Calculated properties

compound	symmetry	functional	result
Pd$_2$Al	Pnma	PBE+D3	conventional cell volume 169.7 Å³; number of atoms in the cell 12
CuC$_4$N$_6$	P4$_2$/mnm	rev-vdW-DF2	conventional cell volume 335.2 Å³; number of atoms in the cell 22; volume per atom 15.24 Å³